When cubic Ag$_3$AuI$_4$ (silver gold iodide) (Pm-3m) is calculated with r2SCAN+rVV10, the volume of the unit cell is 220.2 Å³ and the number of formula units Z is 1. We ran r2SCAN on tetragonal BePdSe$_2$ (beryllium palladium selenide) (P4$_2$/mmc) and found that its volume of the unit cell is 155.5 Å³ and its number of atoms in the cell is 8. We ran optB86b-vdW on GaAlSeS2 (P-3m1) and found that its volume of the unit cell (10 atoms) is 213.0 Å³. When tetragonal NaGd$_4$S$_5$ (sodium gadolinium sulfide) (I4/m) is calculated with r2SCAN, the volume of the unit cell is 439.0 Å³ and the number of atoms in the cell is 20. We ran r2SCAN+rVV10 on rhombohedral Lu$_3$SeSF$_5$ (R3m) and found that its volume of the unit cell (hexagonal axes) is 425.1 Å³ and its number of atoms in the cell is 30. When trigonal In$_2$GaAl$_3$P$_6$ (indium gallium aluminum phosphide) (P31m) is calculated with LDA, the volume of the unit cell is 257.8 Å³ and the number of atoms in the cell is 12. When orthorhombic Zn$_2$SnPbAs$_2$Sb$_2$ (Fmm2) is calculated with PBEsol, the volume of the unit cell (32 atoms) is 916.7 Å³. When hexagonal intermetallic Mg$_3$La$_3$NiPd$_2$ (P-62m) is calculated with r2SCAN+rVV10, the volume of the unit cell (Z = 1) is 208.8 Å³.